Calculated properties

Calculations on orthorhombic MnZn3O4 (Pmmm, no. 47) with MACE-MPA-0 (machine-learned potential) yield a cell volume V of 84.75 Å³, a number of formula units Z of 1 and a volume per atom of 10.59 Å³. With PBEsol, we obtain for triclinic AlInBeTeSe3 (P1, no. 1) a cell volume V of 176.5 Å³ and a number of atoms in the cell of 7. With r²SCAN, we obtain for rhombohedral InAlGa4N6 (R3, no. 146) a cell volume V (hexagonal axes, Z = 3) of 427.5 Å³. With WC, we obtain for monoclinic WZnO4 (P2/c, no. 13) a cell volume V (12 atoms) of 132.0 Å³. With LAK, we obtain for cubic Sb (Fm-3m, no. 225) a cell volume V of 116.9 Å³ and a number of atoms in the cell of 4. With r²SCAN, we obtain for cubic CsPbBr3 (Pm-3m) a cell volume V of 208.9 Å³ and a number of atoms in the cell of 5. Calculations on BeCd3S2Se2 (R3m) with PBEsol yield a cell volume V (hexagonal axes, Z = 3) of 568.5 Å³ and a volume per atom of 23.69 Å³. Calculations on tetragonal ZrMnO4 (I4_1md, no. 109) with r²SCAN yield a cell volume V of 264.2 Å³ and a number of atoms in the cell of 24. With MACE-MPA-0 (machine-learned potential), we obtain for cubic ScLiRb2Cl6 (Fm-3m, no. 225) a cell volume V (Z = 4) of 1068 Å³. With r²SCAN, we obtain for Mo7Co6 (R-3m) a cell volume V (hexagonal axes) of 503.0 Å³ and a number of atoms in the cell of 39. Calculations on orthorhombic LiSbS2 (Pmmm, no. 47) with PBEsol yield a cell volume V (4 atoms) of 87.89 Å³. Calculations on rock-salt CaS (Fm-3m, no. 225) with PBE+D3(BJ) yield a cell volume V of 179.4 Å³, a number of atoms in the cell of 8 and a volume per atom of 22.43 Å³.